First-principles data

Measurements on Ba3V2O8 (R-3m) find an optical gap of 4.0 eV (rhombohedral, fundamental absorption boundary, optical absorption). When palmierite-type Ba3V2O8 is calculated with hybrid DFT (HSE06), the computed energy gap is 5.40 eV.
When rhombohedral RbGaH [R-3m, no. 166] is calculated with WC, the ΔHf is -0.26 eV per atom.
When electron transport in orthorhombic LiSrTa2O6(OH) [Ama2, no. 40] is calculated with r2SCAN + spin-orbit coupling, the Seebeck coefficient α for a doping density of 1e+18/cm³ at 600 K is -541 uV/K, the Seebeck coefficient α for a doping density of 1e+19/cm³ at 600 K is -343 uV/K, the Seebeck coefficient α for a doping density of 1e+20/cm³ at 600 K is -149 uV/K and the Seebeck coefficient α for a doping density of 1e+21/cm³ at 600 K is -42 uV/K.
When trigonal CsGeBiCl6 [P312, no. 149] is calculated with HISS (remark: without LO-TO splitting), the highest optical phonon frequency at Γ is 253 cm^-1.
When unstrained KBr (Fm-3m) is measured, the exciton binding energy is 0.7 eV. When unstrained KBr (NaCl type, Fm-3m) is measured, the refractive index is 1.559 (at 589 nm, 291 K). When rock-salt KBr [Fm-3m] (-3% uniaxial strain along [111]) is calculated with G0W0+BSE, the binding energy of the lowest zero-momentum exciton is 0.792 eV, the first bright exciton energy EX is 6.515 eV and the RI at 589 nm (incl. excitons) is 1.672.
We ran DFT (r2SCAN) on alpha-Ga4GeO8 [C2/m] and found that its dimensionless Fröhlich hole–LO-phonon coupling strength is 5.6 and its electron Fröhlich coupling constant is 1.3.
We ran DFT (r2SCAN) on tetragonal Ti2NiAl [I4/mmm, no. 139] (remark: metallic, and in good metals electrons carry most of the heat) and found that its B/G is 2.02, its longitudinal sound velocity vL is 6.60 km s⁻¹, its shear wave velocity is 3.60 km s⁻¹, its average speed of sound is 4.02 km s⁻¹, its T_Debye is 490 K and its minimum lattice thermal conductivity is 1.3 W/mK.
We ran r2SCAN on a learned potential's paths on v_O migration in perovskite LaInO3 (ion charge: -2, path: the easiest) and found that its activation energy for migration is 0.54 eV.
When monoclinic Ba3CuSb2O9 [C2/m, no. 12] is calculated with r2SCAN+U, the maximum spin moment within an atomic sphere is 0.75 μ_B.
When tetragonal In3Sn [P4/mmm, no. 123] is calculated with DFT (r2SCAN), the mean net atomic charge of In from Bader analysis is 0.05 e and the mean net atomic charge of Sn from Bader analysis is -0.16 e.
When triclinic C20H24CuN2O4 [P-1, no. 2] is calculated with r2SCAN+rVV10, the average electron effective mass is 21.00 m₀.
We ran r2SCAN+rVV10 on rhombohedral Ag3PdCl8 [R-3m, no. 166] and found that its EFG Vzz (Ag) is 4.50 ×10²¹ V/m² and its ηQ(Ag) is 0.67.
We ran r2SCAN+rVV10 on P63/mmc MnSb(10-10) on Pnma GeS(001) and found that its shortest film–substrate distance is 2.49 angstrom and its interfacial dipole shift is -0.0608 eV.
When orthorhombic La3HfSe6 [Pnnm, no. 58] is calculated with r2SCAN+rVV10, the average volume per atom is 26.1 A^3/atom.
When the β-Ga2O3 (-201)/InBi interface is calculated with DFT (r2SCAN), the areal energy density of the interface is 0.89 J m-2.
When orthorhombic Sc5Ge2Te2 [Cmce, no. 64] is calculated with DFT (r2SCAN), the degree of elongation of the equilibrium particle shape is 1, the equilibrium crystal shape (ECS) flatness is 2.063, the surface area fraction of the dominant form on the equilibrium crystal shape is 48 %, the weighted surface energy of the Wulff shape is 0.74 J m-2, the ΔEf (5 nm particle) is -0.953 eV per atom and the sphericity (Wulff construction) is 0.84.